## Li₂CdSiTe₄ (I4̄2m), -0.75% uniaxial strain parallel to [001]
PBEsol+D3 results
calculated smallest valence-to-conduction band gap at the same k-point: 1.333 eV

## CaZn₂O₃ (I4̄m2)
PBEsol+D3 results
calculated smallest valence-to-conduction band gap at the same k-point: 1.456 eV